DFT results

| crystal | space group | system | theory | He binding energy (one added atom) [eV] | change in cell volume induced by one extra helium atom [Å3] | difference in total cell magnetic moment (with minus without one interstitial He atom) [Bohr magnetons] |
|---|---|---|---|---|---|---|
| Ti6Pt7Ge7 | R3 | interstitial He | r²SCAN | -0.63 | 2.0 | 0.00 |